{"formula": "Li4PuO5", "sg": "I4/m", "xc": "r2SCAN", "mh (∥ ab) [m₀]": 26, "hole effective mass along c [m₀]": 39}
{"formula": "AcBeH5", "sg": "#167", "xc": "r2SCAN", "mh (∥ ab) [m₀]": 0.64, "hole effective mass along c [m₀]": 0.77}
{"formula": "YNiF5", "sg": "#15", "xc": "r2SCAN+U", "valence-band hole effective mass at an angle of 19° to a [m₀]": 22}
{"formula": "Pd2S3", "sg": "Pmmn", "xc": "r2SCAN+rVV10", "effective mass of holes in the b direction [m₀]": 0.15, "hole effective mass along c [m₀]": 3.1, "hole effective mass along a [m₀]": 4.1}
{"formula": "RbPbIBr2", "sg": "#127", "xc": "r2SCAN+rVV10", "mh (∥ ab) [m₀]": 0.37, "hole effective mass along c [m₀]": 0.16}
{"formula": "Ba3CaTe4", "sg": "P2/c", "xc": "r2SCAN+rVV10", "effective mass of holes in the b direction [m₀]": 0.63, "hole effective mass at 9° from [101] [m₀]": 0.64, "hole effective mass at 9° from [10−1] [m₀]": 0.75}
{"formula": "Na2Rh2GeO6", "sg": "#12", "xc": "r2SCAN", "effective mass of holes in the b direction [m₀]": 3.4, "valence-band hole effective mass at an angle of 2° to a [m₀]": 5.7}
{"formula": "Ba2Ti6O13", "sg": "C2/m", "xc": "r2SCAN+U", "effective mass of holes in the b direction [m₀]": 6.0, "hole effective mass at 3 degrees from the direction perpendicular to the bc plane [m₀]": 39}
{"formula": "Ba2ZnAsN", "sg": "#11", "xc": "r2SCAN+rVV10", "effective mass of holes in the b direction [m₀]": 0.13, "hole effective mass along c [m₀]": 0.94}
{"formula": "Ba2CaTe3", "sg": "Fddd", "xc": "r2SCAN+rVV10", "effective mass of holes in the b direction [m₀]": 0.63, "hole effective mass along a [m₀]": 0.67, "hole effective mass along c [m₀]": 0.69}
{"formula": "Na3NpO4", "sg": "#69", "xc": "r2SCAN", "hole effective mass along c [m₀]": 3.7, "hole effective mass along a [m₀]": 15}
{"formula": "CsHgAsO4", "sg": "#2", "xc": "r2SCAN", "valence-band hole effective mass at an angle of 11° to a [m₀]": 2.4, "hole effective mass mh* at 7° from [010] [m₀]": 5.6, "m* of holes at 2° from the normal to (001) [m₀]": 27}
{"formula": "Rb3Ba2NpTe6", "sg": "#12", "xc": "r2SCAN+rVV10", "valence-band hole effective mass at an angle of 2° to a [m₀]": 1.8, "m* of holes at 2° from the normal to (001) [m₀]": 7.1, "effective mass of holes in the b direction [m₀]": 8.4}
{"formula": "Cs2Ag2NpTe4", "sg": "#12", "xc": "r2SCAN+rVV10", "effective mass of holes in the b direction [m₀]": 0.38, "hole effective mass along a [m₀]": 4.1}
{"formula": "BaSrAsBr", "sg": "#160", "xc": "r2SCAN+rVV10", "mh (∥ ab) [m₀]": 2.6, "hole effective mass along c [m₀]": 6.0}
{"formula": "C15H26O3S", "sg": "P1", "xc": "r2SCAN+rVV10", "hole effective mass along [1−10] [m₀]": 4.4, "hole effective mass at 9° from [110] [m₀]": 28}